DFT results

Mn₂CoGe (P4/mmm, tetragonal), +1.5% biaxial strain in the (001) plane by PBEsol → (001) out-of-plane strain -1.500 %
Au₄Zn₂Al (I4/mmm, tetragonal), +2.4% biaxial strain in the (001) plane by r2SCAN → (001) out-of-plane strain -4.186 %
Fe4HfSi3 (P4/mmm), -2% biaxial strain in the (001) plane by r2SCAN → (001) out-of-plane strain 1.591 %
CsRb₂ReO₄ (I4̄, tetragonal), +2.4% biaxial strain in the (001) plane by r2SCAN → (001) out-of-plane strain -3.634 %